## Bi1 Gd3 O7 (Cmcm)
DFT-r2SCAN results
B/G ratio: 1.95
longitudinal elastic wave velocity (vl): 5.55 km s⁻¹
transverse sound velocity: 3.06 km s⁻¹
average acoustic velocity: 3.41 km s⁻¹
θD: 418 K
amorphous limit of the lattice thermal conductivity: 1.1 W/m-K

## O8 Sr1 V3 (C2/m)
r2SCAN+U results
B/G ratio: 1.68
longitudinal elastic wave velocity (vl): 5.48 km s⁻¹
transverse sound velocity: 3.16 km s⁻¹
average acoustic velocity: 3.51 km s⁻¹
θD: 432 K
amorphous limit of the lattice thermal conductivity: 1.1 W/m-K

## Mo4 Nb3 (R-3)
DFT-r2SCAN results
remark: metallic, and in good metals electrons carry most of the heat
B/G ratio: 2.61
longitudinal elastic wave velocity (vl): 6.06 km s⁻¹
transverse sound velocity: 3.05 km s⁻¹
average acoustic velocity: 3.42 km s⁻¹
θD: 400 K
amorphous limit of the lattice thermal conductivity: 1.0 W/m-K

## Au11 Sr3 (Immm)
DFT-r2SCAN results
remark: metallic, and in good metals electrons carry most of the heat
B/G ratio: 4.13
longitudinal elastic wave velocity (vl): 2.97 km s⁻¹
transverse sound velocity: 1.27 km s⁻¹
average acoustic velocity: 1.44 km s⁻¹
θD: 152 K
amorphous limit of the lattice thermal conductivity: 0.39 W/m-K

## MnFeCrO4 (P4122)
r2SCAN+U results
B/G ratio: 2.86
longitudinal elastic wave velocity (vl): 7.34 km s⁻¹
transverse sound velocity: 3.58 km s⁻¹
average acoustic velocity: 4.03 km s⁻¹
θD: 540 K
amorphous limit of the lattice thermal conductivity: 1.6 W/m-K

## Ga2 S3 (Cmc21)
r2SCAN+rVV10 results
B/G ratio: 2.02
longitudinal elastic wave velocity (vl): 4.34 km s⁻¹
transverse sound velocity: 2.37 km s⁻¹
average acoustic velocity: 2.64 km s⁻¹
θD: 290 K
amorphous limit of the lattice thermal conductivity: 0.69 W/m-K

## Cu1 In5 Te8 (C2)
r2SCAN+rVV10 results
B/G ratio: 1.87
longitudinal elastic wave velocity (vl): 3.00 km s⁻¹
transverse sound velocity: 1.68 km s⁻¹
average acoustic velocity: 1.87 km s⁻¹
θD: 172 K
amorphous limit of the lattice thermal conductivity: 0.34 W/m-K

## K2SO3 (P-3m1)
DFT-r2SCAN results
B/G ratio: 2.85
longitudinal elastic wave velocity (vl): 4.46 km s⁻¹
transverse sound velocity: 2.18 km s⁻¹
average acoustic velocity: 2.45 km s⁻¹
θD: 280 K
amorphous limit of the lattice thermal conductivity: 0.72 W/m-K